{"formula": "FrSbO3", "sg": "R-3", "xc": "r2SCAN+rVV10", "main component Vzz of the EFG tensor at O [×10²¹ V/m²]": 8.59, "asymmetry parameter η of the O EFG tensor": 0.84, "magnitude of CQ(O) [MHz]": 5.32, "highest O NQR frequency [MHz]": 1.44}
{"formula": "trigonal Zr7Al2ZnN11", "sg": "P31m, No. 157", "case": "wavelength: 555, thickness: 200", "xc": "r²SCAN", "b*": -8, "chroma √(a*² + b*²)": 10, "solar absorptivity of a planar surface [%]": 60, "visible light transmittance of a film 200 nm thick [%]": 4, "hyperbolic bandwidth [eV]": 0.00, "reflectivity difference ΔR between polarisations at λ = 555 nm [points]": 1}
{"formula": "tetragonal Rh2Y5Sb", "sg": "I4/mcm, No. 140", "xc": "r²SCAN", "bandgap calculated with spin–orbit coupling (SOC) [eV]": 0.00}
{"formula": "In2RuI8", "sg": "C2/m", "xc": "r2SCAN+rVV10 shifted to the HSE06 gap", "calculated optical absorption onset relative to Eg [eV]": 0.32, "photon energy at which the direct absorption coefficient reaches 10 μm⁻¹ [eV]": 3.05, "direct optical absorption coefficient α at λ = 589 nm [per μm]": 0.052, "ideal solar conversion efficiency of a 0.5 micron thick PV cell without phonon-assisted absorption [%]": 14.5}
{"formula": "hexagonal Cu2MgBa", "sg": "P63/mmc, No. 194", "xc": "r²SCAN", "Ba 5d contribution to N(EF) in states per eV per Ba atom": 0.92, "Cu 3d contribution to N(EF) in states per eV per Cu atom": 0.065}
{"formula": "orthorhombic ZrTaN2", "sg": "Pmc21, No. 26", "xc": "r2SCAN+rVV10", "remark": "doubtful: it includes the strain energy of another functional's geometry", "enthalpy of formation [eV/atom]": -1.3}
{"formula": "Rb2SnBr4", "sg": "Cmmm", "xc": "r2SCAN+rVV10", "occupied Br 4p band centre relative to the VBM [eV]": -1.90}
{"formula": "orthorhombic CoNb2B2", "sg": "Cmmm, No. 65", "xc": "r²SCAN", "magnitude of CQ(Co) [MHz]": 14.9, "highest Co NQR frequency [MHz]": 3.17, "main component Vzz of the EFG tensor at B [×10²¹ V/m²]": -0.20, "asymmetry parameter η of the B EFG tensor": 0.97, "magnitude of CQ(B) [MHz]": 0.196, "highest B NQR frequency [MHz]": 0.112}
{"formula": "monoclinic Sc6Ge2SeS3", "sg": "C2/m, No. 12", "xc": "r²SCAN", "number of electrons in occupied 3d states per Sc atom": 1.9, "Sc 3d-band center vs. EF (occupied states) [eV]": -3.06, "number of electrons in occupied 4s states per Ge atom": 1.4, "Ge 4s-band center vs. EF (occupied states) [eV]": -8.67, "number of electrons in occupied 4p states per Ge atom": 3.4, "Ge 4p-band center vs. EF (occupied states) [eV]": -2.12}
{"formula": "Pt2RhTe6", "sg": "P-31m", "xc": "r2SCAN+rVV10", "Pt 5d contribution to N(EF) in states per eV per Pt atom": 0.075, "Rh 4d contribution to N(EF) in states per eV per Rh atom": 0.11, "Te 5s contribution to N(EF) in states per eV per Te atom": 0.009, "Te 5p contribution to N(EF) in states per eV per Te atom": 0.19}
{"formula": "K2(H6TeO6)(SeO4)", "sg": "C2/c", "xc": "r²SCAN", "K phonon band center [cm-1]": 104, "H phonon band center [cm-1]": 1653, "Te phonon band center [cm-1]": 237, "Se phonon band center [cm-1]": 328, "O phonon band center [cm-1]": 436}
{"formula": "hexagonal Sn6Ni6Mg", "sg": "P6/mmm, No. 191", "xc": "r²SCAN", "optical absorption per unit volume of a small spherical particle in water between 400 and 700 nm [μm²/μm³]": 13, "optical absorption per unit volume of a small spherical particle in water between 700 and 1350 nm [μm²/μm³]": 5.2}
{"formula": "trigonal Nb3SCl7", "sg": "P3m1, No. 156", "xc": "r2SCAN+rVV10", "shortest Nb–S bond length [Å]": 2.39, "shortest Nb–Cl bond length [Å]": 2.41}
{"formula": "chalcopyrite Ga2AsP", "case": "T = 600 K", "xc": "r²SCAN", "κL,a [W/m-K]": 18, "phonon thermal conductivity along b [W/m-K]": 18, "c-axis lattice thermal conductivity [W/m-K]": 18}
{"formula": "rhombohedral IrNi2Ba", "sg": "R-3m, No. 166", "xc": "r²SCAN", "lightness in the CIE L*a*b* color space": 80, "CIELAB red-green coordinate a*": 1, "color parameter b*": 2, "chroma in the CIE L*a*b* colour space": 2}
{"formula": "triclinic Ga2Zn3CdAg2S8", "sg": "P1, No. 1", "case": "CB electrons", "xc": "HSE06 + spin-orbit coupling", "highest power factor normalised by the relaxation time at 300 K [×10¹⁰ W/(m K² s)]": 1.8, "highest power factor normalised by the relaxation time at 600 K [×10¹⁰ W/(m K² s)]": 4.9, "highest power factor normalised by the relaxation time at 900 K [×10¹⁰ W/(m K² s)]": 8.8}
{"formula": "monoclinic Ga2CaGeO6", "sg": "C2/c, No. 15", "xc": "r2SCAN shifted to the HSE06 gap", "photon energy at which the direct absorption coefficient reaches 1 μm⁻¹ [eV]": 4.73, "calculated optical absorption onset relative to Eg [eV]": 0.16, "photon energy at which the direct absorption coefficient reaches 10 μm⁻¹ [eV]": 5.72, "direct optical absorption coefficient α at λ = 589 nm [per μm]": 0.00, "ideal solar conversion efficiency of a 0.5 micron thick PV cell without phonon-assisted absorption [%]": 0.0}
{"formula": "monoclinic Nb2ZrZnO8", "sg": "P2, No. 3", "case": "nitrogen incorporated on the oxygen sublattice, crystallographic site 2e, x/a = 0.28, y/b = 0.8, z/c = 0.81", "xc": "r2SCAN with HSE06 band edges", "remark": "further charges may be stable", "zero-phonon line for electron capture in charge state 0 [eV]": 2.80, "reorganization energy for electron capture by the q = 0 defect [eV]": 1.17, "avg. phonon energy (e⁻ capture at q = 0) [meV]": 59, "lower bound to the Huang-Rhys S factor for electron capture at a centre in charge state 0": 19.8, "PL band maximum ħω_max for radiative capture of a CBM electron in charge state 0 [eV]": 1.63}
{"formula": "AgF3", "sg": "P6122", "xc": "r²SCAN", "electron effective mass [m0]": 1.60}
{"formula": "tetragonal Au3PtPd12", "sg": "P4/mmm, No. 123", "xc": "r²SCAN", "average volume per atom [Å³ per atom]": 15}
{"formula": "MgCdZn2Te4", "sg": "P3m1", "xc": "HSE06", "average volume per atom [Å³ per atom]": 32}
{"formula": "akimotoite (MgSiO3)", "case": "uniaxial strain ε = -0.75% along [1-100]", "xc": "PET-MAD-S 1.6 (machine-learned potential)", "total energy per atom referenced to zero strain [meV per atom]": 0.596, "axial stress under uniaxial loading (tensile positive) [GPa]": -2.932}
{"formula": "triclinic C15H7FO2", "sg": "P-1, No. 2", "xc": "HSE06", "calculated Eg^dir [eV]": 2.82, "bandgap calculated with spin–orbit coupling (SOC) [eV]": 2.77}
{"formula": "tetragonal TaGe2", "sg": "P4/nmm, No. 129", "xc": "r²SCAN", "bare intraband plasma frequency ħω_p [eV]": 4.34, "smallest eigenvalue of the unscreened plasma frequency tensor [eV]": 2.54, "lowest bulk plasmon energy [eV]": 18.97, "solar absorptivity of the opaque material [%]": 53, "visible light transmittance of a 10 nm film [%]": 31, "hyperbolic spectral bandwidth Δ(ħω) [eV]": 0.00}
{"formula": "triclinic Fe3Al2Si3(001) deposited on rhombohedral InSe(0001)", "xc": "r2SCAN+rVV10", "ideal work of separation [J m-2]": 0.71, "shortest distance across the interface [Å]": 2.37, "interfacial dipole energy [eV]": -0.09}
{"formula": "orthorhombic In2AuDy", "sg": "Cmcm, No. 63", "xc": "r2SCAN with the coupling to phonons", "electronic heat capacity coefficient γel (r2SCAN functional) [mJ/(mol K²)]": 5.24}
{"formula": "rhombohedral Sn2Co3Se2", "sg": "R-3m, No. 166", "xc": "r²SCAN", "shortest Co–Se bond length [Å]": 2.26, "shortest Co–Sn bond length [Å]": 2.71}
{"formula": "orthorhombic Ag2PdLa5", "sg": "Pbam, No. 55", "xc": "r²SCAN", "density of states at the Fermi level [per eV per atom]": 1.10}
{"formula": "YGG (Ga5Y3O12)", "experiment": "static permittivity = 11.56 (ceramic, sintered at 1500 C)", "xc": "r2SCAN+D3", "static relative permittivity": 12}
{"formula": "Sm2Ta2O7Cl2", "sg": "C2/m", "case": "(010) surface, ending in Sm2Ta2O7Cl2 over Sm2Ta2O7Cl2", "xc": "r²SCAN", "outward relaxation of surface Cl atoms relative to the slab center [Å]": 0.29, "outward relaxation of surface Sm atoms relative to the slab center [Å]": -0.18, "outward relaxation of surface Ta atoms relative to the slab center [Å]": -0.11}
{"formula": "orthorhombic ZnZr3O(110)", "sg": "Cmcm, No. 63", "case": "t_film = 12.9 Å", "xc": "PBEsol", "surface energy γ [J m-2]": 2.0}
{"formula": "rhombohedral LaBaNO", "sg": "R3m, No. 160", "case": "+0.5% isotropic strain within the (10-10) plane", "xc": "PBEsol", "remark": "without LO-TO splitting", "ω_max(Γ) [cm-1]": 445}